- LiSrCu7Mn3Ge4Se16 (P1): r²SCAN unit cell volume 740.5 Å³, number of formula units Z 1
- CuAgAl2Te4 (I-4): PET-OMAD-S (machine-learned potential) unit cell volume 455.3 Å³, number of formula units Z 2
- PbBi2HfO6 (R3): r²SCAN unit cell volume (hexagonal axes, 30 atoms) 472.0 Å³
- Mn6RuSn (P4/m): r²SCAN unit cell volume (8 atoms) 121.0 Å³, volume per atom 15.12 Å³
- LiPtGa2 (Fm-3m): PET-MAD-S 1.6 (machine-learned potential) unit cell volume 226.7 Å³, number of formula units Z 4
- TiIrMgAl (F-43m): BLYP unit cell volume (16 atoms) 251.9 Å³
- Zr2InSn (P4/mmm): PET-OMAD-S (machine-learned potential) unit cell volume 84.90 Å³, number of formula units Z 1
- Sc2Pt2In (P4/mbm): r²SCAN unit cell volume 190.4 Å³, number of atoms in the cell 10